{"compound": "CsRbLi2Sn2S4", "space_group": "Cm", "method": "hybrid DFT (HSE06)", "remark": "doubtful: it relaxed to a cell whose proportions differ from the given one's by over 8%", "conventional cell volume [Å³]": 591.0, "number of formula units Z": 2}
{"compound": "Ga4AlSb4As", "space_group": "Imm2", "method": "rMS-RPBEl", "conventional cell volume (20 atoms) [Å³]": 568.3}
{"compound": "Sr₂Au₄ZnAgAl₄", "space_group": "C2/m", "method": "DFT (PBEsol)", "conventional cell volume [Å³]": 492.4, "number of formula units Z": 2, "volume per atom [Å³]": 20.52}
{"compound": "Ga₄P₃As", "space_group": "Cm", "method": "DFT (PBEsol)", "conventional cell volume [Å³]": 331.3, "number of formula units Z": 2, "volume per atom [Å³]": 20.71}
{"compound": "pyrochlore Tl₂Mn₂O₇", "method": "hybrid DFT (HSE06)", "conventional cell volume (Z = 8) [Å³]": 957.4, "volume per atom [Å³]": 10.88}
{"compound": "Al₃GaPAsSb₂", "space_group": "Amm2", "method": "DFT (PBEsol)", "conventional cell volume [Å³]": 402.9, "number of formula units Z": 2}
{"compound": "InPS₄", "space_group": "I4̄", "method": "BEEF-vdW", "conventional cell volume [Å³]": 316.3, "number of atoms in the cell": 12}
{"compound": "Mg4AsBr5", "space_group": "P-62m", "method": "DFT (PBEsol)", "conventional cell volume [Å³]": 287.1, "number of atoms in the cell": 10}
{"compound": "Sc3Cu2Hg", "space_group": "P4/mmm", "method": "WC", "conventional cell volume [Å³]": 104.9, "number of formula units Z": 1}
{"compound": "calcium copper zinc nitride (CaCu₃Zn₃N)", "space_group": "I4/mmm", "method": "DFT (r2SCAN)", "conventional cell volume (32 atoms) [Å³]": 446.4}
{"compound": "Mg3FeSi2O8", "space_group": "Pmc21", "method": "DFT (PBEsol)", "conventional cell volume (28 atoms) [Å³]": 293.2}
{"compound": "VMnFe₄ intermetallic", "space_group": "P6̄m2", "method": "DFT (PBE)", "remark": "doubtful", "conventional cell volume [Å³]": 142.5, "number of formula units Z": 2}
{"compound": "Zr₄HF₃", "space_group": "I4̄2m", "method": "DFT (PBEsol)", "conventional cell volume (Z = 2) [Å³]": 240.5}
{"compound": "K5BeO3I", "space_group": "Ima2", "method": "DFT (r2SCAN)", "conventional cell volume (40 atoms) [Å³]": 1014}
{"compound": "strontium magnesium oxide (SrMg₂O₃)", "space_group": "Immm", "method": "hybrid DFT (HSE06)", "conventional cell volume [Å³]": 146.5, "number of atoms in the cell": 12, "volume per atom [Å³]": 12.21}
{"compound": "potassium copper oxide (KCu₆O₈)", "space_group": "I4/mmm", "method": "DFT (r2SCAN)", "conventional cell volume (Z = 2) [Å³]": 446.1}
{"compound": "rutile MgF₂", "method": "r2SCAN+rVV10", "conventional cell volume (Z = 2) [Å³]": 64.44, "volume per atom [Å³]": 10.74}
{"compound": "BaCaGe4O10", "space_group": "P1", "method": "rigid-ion Morse (force field)", "remark": "doubtful", "conventional cell volume (16 atoms) [Å³]": 198.1}
{"compound": "tantalum nickel germanide (TaNiGe)", "space_group": "P6₃mc", "method": "hybrid DFT (HSE06)", "conventional cell volume [Å³]": 85.71, "number of formula units Z": 2}
{"compound": "calcium nickel oxide (CaNiO₂)", "space_group": "Fd3̄m", "method": "r2SCAN+U", "conventional cell volume (64 atoms) [Å³]": 714.2, "volume per atom [Å³]": 11.16}
{"compound": "zirconium chloride (ZrCl₃)", "space_group": "P6₃/mcm", "method": "DFT (PBEsol)", "conventional cell volume (8 atoms) [Å³]": 235.0}
{"compound": "zinc tungsten oxide (Zn₂WO₄)", "space_group": "C2/c", "method": "hybrid DFT (HSE06)", "conventional cell volume [Å³]": 382.6, "number of atoms in the cell": 28, "volume per atom [Å³]": 13.66}
{"compound": "PdPt3Ge2", "space_group": "Pmc21", "method": "DFT (r2SCAN)", "conventional cell volume (Z = 2) [Å³]": 186.5}
{"compound": "InSb-I", "method": "RPBE", "conventional cell volume (Z = 4) [Å³]": 303.0}
{"compound": "antifluorite Li₂Se", "method": "AM05", "conventional cell volume (Z = 4) [Å³]": 215.1}
{"compound": "rhodium tin germanide (Rh₁₀SnGe₅)", "space_group": "Pm", "method": "DFT (r2SCAN)", "conventional cell volume [Å³]": 230.7, "number of formula units Z": 1, "volume per atom [Å³]": 14.42}
{"compound": "half-Heusler TaRuSb", "method": "DFT (PBEsol)", "conventional cell volume [Å³]": 229.8, "number of formula units Z": 4}
{"compound": "tantalum nickel osmium carbide (Ta₉Ni₂Os₂C₇)", "space_group": "I4/mmm", "method": "DFT (r2SCAN)", "conventional cell volume (Z = 2) [Å³]": 481.6}
{"compound": "D03 Mg₃Y", "method": "MACE-MPA-0 (machine-learned potential)", "conventional cell volume [Å³]": 392.4, "number of formula units Z": 4}
{"compound": "WMo3SeTe7", "space_group": "P3m1", "method": "rVV10", "conventional cell volume [Å³]": 310.6, "number of formula units Z": 1}
{"compound": "layered LiCoO2", "space_group": "R-3m", "method": "PET-OMAD-S+D3(BJ) (machine-learned potential)", "conventional cell volume (hexagonal axes) [Å³]": 92.28, "number of formula units Z": 3}
{"compound": "niobium titanium vanadium oxide (Nb₂TiVO₈)", "space_group": "C2/m", "method": "PET-OMat-S (machine-learned potential)", "conventional cell volume [Å³]": 278.1, "number of formula units Z": 2, "volume per atom [Å³]": 11.59}